First-principles data

We ran r²SCAN+rVV10 on potassium silver selenide (KAgSe2) (Pmmm) and found that its unit-cell volume is 113.8 Å³ and its number of atoms in the cell is 4.

When hcp K (P63/mmc) is calculated with DFT (PBE), the conventional cell volume is 146.5 Å³ and the number of atoms in the cell is 2.